DFT results

1. ZrNi₄P₂ [P4₂/mnm]: r²SCAN isochoric heat capacity (50 K) 25.9 J/(mol K), isochoric heat capacity (100 K) 82.6 J/(mol K), isochoric heat capacity (200 K) 137.2 J/(mol K), isochoric heat capacity (298 K) 155.4 J/(mol K), isochoric heat capacity (600 K) 169.4 J/(mol K), isochoric heat capacity (1000 K) 172.9 J/(mol K)
2. AgZn₂AlS₄ [I4̄2m]: r2SCAN, quasi-harmonic to first order, at constant pressure, with the electrons' part, if any heat capacity at constant pressure at 300 K by r2SCAN 179.2 J/(mol K)
3. Ti₂WMoS₂Se₆ [Pmm2], +2% (010) biaxial strain, out-of-plane dimension fixed: PBEsol+DMFT electronic heat capacity coefficient γ 18.90 mJ/(mol K²)
4. Sc₄Ir₃Al₁₆ [P4/mmm]: r²SCAN energy above hull 53 meV/atom, cohesive energy 4.79 eV/atom, states at Fermi level 0.21 per eV per atom, unenhanced Sommerfeld coefficient 11.5 mJ/(mol K²), density 4.99 g/cm³, formation energy with spin-orbit coupling -0.656 eV/atom
5. MgScRhO₄ [Imma]: r²SCAN isochoric heat capacity (50 K) 10.5 J/(mol K), isochoric heat capacity (100 K) 39.2 J/(mol K), isochoric heat capacity (200 K) 96.6 J/(mol K), isochoric heat capacity (298 K) 128.8 J/(mol K), isochoric heat capacity (600 K) 161.0 J/(mol K), isochoric heat capacity (1000 K) 169.4 J/(mol K)
6. Ti₄W₂C₃S₃ [C2/c]: r²SCAN energy above hull 95 meV/atom, cohesive energy 6.54 eV/atom, states at Fermi level 0.34 per eV per atom, unenhanced Sommerfeld coefficient 9.7 mJ/(mol K²), density 7.58 g/cm³, formation energy with spin-orbit coupling -0.995 eV/atom
7. HfRh₂Au [P4/mmm]: r²SCAN energy above hull 0.0 meV/atom, cohesive energy 5.92 eV/atom, states at Fermi level 0.67 per eV per atom, unenhanced Sommerfeld coefficient 6.36 mJ/(mol K²), density 15.29 g/cm³, formation energy with spin-orbit coupling -0.774 eV/atom
8. YNiO₃ [R3̄c], keeping the LaNiO₃ lattice: PBEsol+DMFT electronic heat capacity coefficient γ 14.675 mJ/(mol K²)